formula; symmetry; functional; result
Ca4PdAg3; No. 123; r2SCAN meta-GGA; "interband contribution to ε2 at 3 eV 3.9; interband contribution to ε2 at 5 eV 3.3"
Hf5ZrAl3; No. 193; r2SCAN meta-GGA; "interband contribution to ε2 at 3 eV 17; interband contribution to ε2 at 5 eV 8.4"
Hf6IrSn2; No. 189; r2SCAN meta-GGA; "interband contribution to ε2 at 3 eV 12; interband contribution to ε2 at 5 eV 10"
La5RhAg4; P4/mmm; r2SCAN meta-GGA; "interband contribution to ε2 at 3 eV 9.4; interband contribution to ε2 at 5 eV 5.8"
MoCo3Ga2; P4/mmm; r2SCAN meta-GGA; "interband contribution to ε2 at 3 eV 19; interband contribution to ε2 at 5 eV 11"
NaEuPt2P2; No. 194; r2SCAN meta-GGA; "interband contribution to ε2 at 3 eV 3.2; interband contribution to ε2 at 5 eV 6.4"
K2Zn3ScF12; No. 166; r2SCAN meta-GGA; "interband contribution to ε2 at 0.5 eV 9.7; interband contribution to ε2 at 0.75 eV 0.98; interband contribution to ε2 at 1 eV 0.11; interband contribution to ε2 at 1.25 eV 0.21; interband contribution to ε2 at 1.5 eV 0.46; interband contribution to ε2 at 2 eV 0.49"
La3Mg3Pt2Au; No. 189; r2SCAN meta-GGA; "interband contribution to ε2 at 3 eV 8.0; interband contribution to ε2 at 5 eV 6.0"
NbPdBi; No. 139; r2SCAN meta-GGA; "interband contribution to ε2 at 3 eV 15; interband contribution to ε2 at 5 eV 9.6"
TaPtTe5; No. 63; r2SCAN+rVV10; "interband contribution to ε2 at 0.5 eV 29; interband contribution to ε2 at 0.75 eV 24; interband contribution to ε2 at 1 eV 21; interband contribution to ε2 at 1.25 eV 22; interband contribution to ε2 at 1.5 eV 15; interband contribution to ε2 at 2 eV 12"
Rb3Ag2F6; No. 139; r2SCAN meta-GGA; "interband contribution to ε2 at 0.5 eV 0.02; interband contribution to ε2 at 0.75 eV 2.2; interband contribution to ε2 at 1 eV 1.5; interband contribution to ε2 at 1.25 eV 0.32; interband contribution to ε2 at 1.5 eV 0.17; interband contribution to ε2 at 2 eV 0.30"
TmZn12; No. 139; r2SCAN meta-GGA; "interband contribution to ε2 at 3 eV 19; interband contribution to ε2 at 5 eV 4.4"
Ta3V3C; Fd-3m; r2SCAN meta-GGA; "interband contribution to ε2 at 0.5 eV 81; interband contribution to ε2 at 0.75 eV 60; interband contribution to ε2 at 1 eV 55; interband contribution to ε2 at 1.25 eV 31; interband contribution to ε2 at 1.5 eV 30; interband contribution to ε2 at 2 eV 33"
CuRuO4; No. 88; r2SCAN+U+rVV10; "interband contribution to ε2 at 0.5 eV 12; interband contribution to ε2 at 0.75 eV 4.6; interband contribution to ε2 at 1 eV 6.8; interband contribution to ε2 at 1.25 eV 7.5; interband contribution to ε2 at 1.5 eV 7.3; interband contribution to ε2 at 2 eV 11"
Zr3Rh2PdZnAl2; Amm2; r2SCAN meta-GGA; "interband contribution to ε2 at 0.5 eV 79; interband contribution to ε2 at 0.75 eV 31; interband contribution to ε2 at 1 eV 31; interband contribution to ε2 at 1.25 eV 24; interband contribution to ε2 at 1.5 eV 27; interband contribution to ε2 at 2 eV 26"
Ba2Ca3Al3Ge4; No. 189; r2SCAN meta-GGA; "interband contribution to ε2 at 3 eV 16; interband contribution to ε2 at 5 eV 7.1"
Ca2Ag6Al3; No. 167; r2SCAN meta-GGA; "interband contribution to ε2 at 3 eV 9.8; interband contribution to ε2 at 5 eV 4.6"
RhGeS3; No. 11; r2SCAN+rVV10; "interband contribution to ε2 at 0.5 eV 4.5; interband contribution to ε2 at 0.75 eV 8.0; interband contribution to ε2 at 1 eV 7.6; interband contribution to ε2 at 1.25 eV 9.3; interband contribution to ε2 at 1.5 eV 17; interband contribution to ε2 at 2 eV 15"
LaMg2Cu2; No. 139; r2SCAN meta-GGA; "interband contribution to ε2 at 3 eV 7.7; interband contribution to ε2 at 5 eV 4.4"
SrPt6B2; No. 191; r2SCAN meta-GGA; "interband contribution to ε2 at 0.5 eV 34; interband contribution to ε2 at 0.75 eV 36; interband contribution to ε2 at 1 eV 37; interband contribution to ε2 at 1.25 eV 31; interband contribution to ε2 at 1.5 eV 17; interband contribution to ε2 at 2 eV 15"
La2Pt4Ga3Sb; No. 115; r2SCAN meta-GGA; "interband contribution to ε2 at 3 eV 8.2; interband contribution to ε2 at 5 eV 8.4"
Co3GaAl2; P4/mmm; r2SCAN meta-GGA; "interband contribution to ε2 at 0.5 eV 24; interband contribution to ε2 at 0.75 eV 22; interband contribution to ε2 at 1 eV 22; interband contribution to ε2 at 1.25 eV 22; interband contribution to ε2 at 1.5 eV 19; interband contribution to ε2 at 2 eV 20"
NbVZn4; F-43m; r2SCAN meta-GGA; "interband contribution to ε2 at 3 eV 17; interband contribution to ε2 at 5 eV 7.5"
Ca2Au9Sn; No. 166; r2SCAN meta-GGA; "interband contribution to ε2 at 3 eV 7.5; interband contribution to ε2 at 5 eV 5.1"
MoNi6Zn; No. 123; r2SCAN meta-GGA; "interband contribution to ε2 at 0.5 eV 54; interband contribution to ε2 at 0.75 eV 91; interband contribution to ε2 at 1 eV 67; interband contribution to ε2 at 1.25 eV 55; interband contribution to ε2 at 1.5 eV 66; interband contribution to ε2 at 2 eV 38"
Pt2CuZn5; No. 139; r2SCAN meta-GGA; "interband contribution to ε2 at 3 eV 7.2; interband contribution to ε2 at 5 eV 7.7"
Sc2VCo3; No. 194; r2SCAN meta-GGA; "interband contribution to ε2 at 3 eV 20; interband contribution to ε2 at 5 eV 7.6"
CrB-type HfNi; -; r2SCAN meta-GGA; "interband contribution to ε2 at 3 eV 13; interband contribution to ε2 at 5 eV 10"
Sc6RhSe2; No. 189; r2SCAN meta-GGA; "interband contribution to ε2 at 3 eV 11; interband contribution to ε2 at 5 eV 7.3"
La2MgSi3; No. 69; r2SCAN meta-GGA; "interband contribution to ε2 at 0.5 eV 57; interband contribution to ε2 at 0.75 eV 40; interband contribution to ε2 at 1 eV 33; interband contribution to ε2 at 1.25 eV 27; interband contribution to ε2 at 1.5 eV 19; interband contribution to ε2 at 2 eV 13"
Ca2Zn4GaGe3; No. 115; r2SCAN meta-GGA; "interband contribution to ε2 at 3 eV 23; interband contribution to ε2 at 5 eV 6.7"
half-Heusler MgNiSb; -; r2SCAN meta-GGA; "interband contribution to ε2 at 0.5 eV 18; interband contribution to ε2 at 0.75 eV 4.6; interband contribution to ε2 at 1 eV 2.5; interband contribution to ε2 at 1.25 eV 1.8; interband contribution to ε2 at 1.5 eV 3.4; interband contribution to ε2 at 2 eV 4.1"